Computed values

According to r²SCAN, cubic Mn<sub>2</sub>Np (space group #227) has a nearest-neighbour spacing d(Mn–Mn) of 2.63 Å and a minimum neptunium–manganese bond distance d<sub>min</sub> of 3.09 Å.